## tetragonal gadolinium dicarbide
MACE-MPA-0 (machine-learned potential) results
remark: not the ground state
volume of the conventional unit cell: 87.38 Å³
number of atoms in the cell: 6

## half-Heusler LiInGe (space group F-43m, No. 216)
DFT-PBEsol results
volume of the conventional unit cell: 248.8 Å³
number of formula units Z: 4
volume per atom: 20.73 Å³

## Sn<sub>2</sub>SeS (space group Pmc2<sub>1</sub>, No. 26)
rev-vdW-DF2 results
volume of the conventional unit cell: 219.2 Å³
number of formula units Z: 2

## BiCoO2S (space group Pmm2)
optB88-vdW results
volume of the conventional unit cell (Z = 1): 76.08 Å³

## Rb3TlCe3S8 (space group R-3m)
r2SCAN+rVV10 results
volume of the conventional unit cell (hexagonal axes): 1351 Å³
number of formula units Z: 3

## Zr5Sn3N (space group P63/mcm)
DFT-r2SCAN results
volume of the conventional unit cell (18 atoms): 357.7 Å³
volume per atom: 19.87 Å³

## ZnSnO<sub>2</sub> (space group I4mm, No. 107)
DFT (LDA) results
volume of the conventional unit cell (Z = 2): 123.6 Å³

## LuHfIrPtSb<sub>2</sub> (space group R3m, No. 160)
r2SCAN+rVV10 results
volume of the conventional unit cell (hexagonal axes, 18 atoms): 387.5 Å³

## GeSiO<sub>4</sub> (space group F-43m, No. 216)
DFT-PBE results
volume of the conventional unit cell: 460.9 Å³
number of atoms in the cell: 24

## Pm<sub>2</sub>SnI<sub>2</sub> (space group R-3m, No. 166)
r2SCAN+rVV10 results
volume of the conventional unit cell (hexagonal axes): 557.2 Å³
number of formula units Z: 3

## Sr<sub>5</sub>CaLi<sub>4</sub> (space group P4/mmm, No. 123)
DFT-r2SCAN results
volume of the conventional unit cell: 410.0 Å³
number of formula units Z: 1
volume per atom: 41.00 Å³

## Mg6Rh2Pd (space group P-3m1)
DFT-r2SCAN results
volume of the conventional unit cell (Z = 1): 150.5 Å³
volume per atom: 16.72 Å³

## Ni<sub>3</sub>Te<sub>4</sub> (space group C2/m, No. 12)
DFT-PBEsol results
volume of the conventional unit cell (Z = 2): 274.2 Å³

## InAl<sub>2</sub>P<sub>2</sub>As (space group Imm2, No. 44)
r2SCAN+SOC results
volume of the conventional unit cell (Z = 2): 275.0 Å³

## orthorhombic PtSi (space group Pnma)
PET-OMat-S (machine-learned potential) results
volume of the conventional unit cell: 122.5 Å³
number of atoms in the cell: 8

## YHg (space group Pm-3m)
DFT-r2SCAN results
volume of the conventional unit cell: 50.90 Å³
number of formula units Z: 1

## CsSrF3 (space group Pm-3m)
DFT (LDA) results
volume of the conventional unit cell: 100.7 Å³
number of formula units Z: 1

## SrAl2Si2 (space group P-3m1)
DFT-PBEsol results
volume of the conventional unit cell: 110.4 Å³
number of formula units Z: 1
volume per atom: 22.08 Å³

## Zr<sub>2</sub>PbB (space group R-3m, No. 166)
PBEsol+SOC results
volume of the conventional unit cell (hexagonal axes, Z = 3): 231.8 Å³

## Rh<sub>2</sub>Ga<sub>3</sub> (space group P-3m1, No. 164)
DFT-r2SCAN results
volume of the conventional unit cell (5 atoms): 77.10 Å³

## La<sub>2</sub>CuAsS<sub>5</sub> (space group Ima2, No. 46)
DFT-HSE06 results
volume of the conventional unit cell (Z = 4): 760.3 Å³
volume per atom: 21.12 Å³

## manganic oxide (space group Fdd2, No. 43)
r2SCAN+U+rVV10 results
volume of the conventional unit cell (40 atoms): 400.0 Å³

## Y2Zn2Se5 (space group I-4m2)
r2SCAN+rVV10 results
volume of the conventional unit cell (18 atoms): 463.9 Å³

## TlInAl2Po4 (space group I422)
DFT-HSE06 results
volume of the conventional unit cell (16 atoms): 532.8 Å³

## RbLiTeO<sub>4</sub> (space group I-4, No. 82)
PET-OMat-S+D3(BJ) (machine-learned potential) results
volume of the conventional unit cell: 258.7 Å³
number of formula units Z: 2
volume per atom: 18.48 Å³

## CdIr2Sn2 (space group P-3m1)
r2SCAN+D3(BJ)-ATM results
volume of the conventional unit cell: 96.11 Å³
number of formula units Z: 1

## SrCaNi4F12 (space group C2/m)
CHGNet 0.3.0+D3(BJ) (machine-learned potential) results
volume of the conventional unit cell: 484.0 Å³
number of atoms in the cell: 36

## Cu<sub>2</sub>NiMnO<sub>4</sub> (space group P2/m, No. 10)
r2SCAN+U results
volume of the conventional unit cell (8 atoms): 85.92 Å³

## KSr2AsCl2 (space group P-6m2)
PBE+D2 results
volume of the conventional unit cell (Z = 1): 191.2 Å³
volume per atom: 31.87 Å³

## SnGe7Si4 (space group P3m1)
DFT-PBEsol results
volume of the conventional unit cell: 273.5 Å³
number of atoms in the cell: 12

## Ag<sub>14</sub>RhI<sub>3</sub>F<sub>12</sub> (space group C2/m, No. 12)
r2SCANh results
volume of the conventional unit cell (Z = 2): 988.8 Å³

## Sr2Sc2Sb2S (space group I4/mmm)
r2SCAN+rVV10 results
volume of the conventional unit cell: 395.5 Å³
number of atoms in the cell: 14